Computed values

MoRh₂ (No. 62) by r2SCAN => E_f -0.26 eV per atom
Rh5IrS8 (F-43m) by r2SCAN => volume 16.8 Å3/atom
TbMg(100) grown on TaP(001) by r2SCAN+rVV10 => Φ(TbMg) − Φ(TaP) -1.63 eV
Cs₂Y₂S₃Te (No. 156) by PBEsol => CBM effective mass 0.48 m_0